DFT results

- Ba2CoWO6 in Fm-3m: r2SCAN unit cell volume 529.4 Å³, number of atoms in the cell 40
- Cs$_{6}$H$_{4}$ClF in C2/m, monoclinic: HSE06 volume of the unit cell (24 atoms) 812.8 Å³
- HfSc$_{5}$Ru$_{8}$In$_{2}$ in P2/m, monoclinic: PBEsol unit cell volume (Z = 1) 256.2 Å³, volume per atom 16.01 Å³
- HfW$_{3}$C$_{2}$ in P6$_{3}$/mmc, hexagonal: vdW-DF-cx unit cell volume 159.6 Å³, number of formula units Z 2
- Li$_{2}$CdGeBr$_{6}$ in R3, rhombohedral: PET-OMat-S (machine-learned potential) unit cell volume (hexagonal axes) 810.2 Å³, number of atoms in the cell 30
- BaGa$_{2}$GeTe$_{5}$ in Ima2, orthorhombic: r²SCAN+rVV10 volume of the conventional unit cell 1194 Å³, number of atoms in the cell 36
- delta-AuSn: r²SCAN+SOC unit cell volume (Z = 2) 91.14 Å³, volume per atom 22.78 Å³
- Al$_{2}$GaAsP$_{2}$ in I$\bar{4}$m2, tetragonal: PET-OMAD-S (machine-learned potential) volume of the unit cell (Z = 2) 253.6 Å³
- TaI$_{3}$Br$_{2}$ in P$\bar{1}$, triclinic: r²SCAN+rVV10 conventional cell volume (Z = 2) 433.2 Å³
- SrLa$_{2}$Te$_{2}$F$_{4}$ in I4/mmm, tetragonal: OFR2 unit cell volume (Z = 2) 369.9 Å³
- Sb$_{2}$AsBi in I$\bar{4}$2d, tetragonal: SevenNet-0 (machine-learned potential) unit-cell volume (16 atoms) 444.2 Å³
- YReFe$_{11}$ in Imm2, orthorhombic: r2SCAN cell volume (26 atoms) 346.3 Å³
- Mg2HfAs in Pm: r²SCAN+rVV10 unit cell volume (80 atoms) 1687 Å³
- AlHfNbO$_{6}$ in P$\bar{3}$1c, trigonal: PBEsol unit cell volume (Z = 2) 194.3 Å³
- La3Y3P2S4 in Cm: r2SCAN unit-cell volume 575.5 Å³, number of atoms in the cell 24
- AlCu in Pm$\bar{3}$m, cubic: LDA cell volume 25.08 Å³, number of formula units Z 1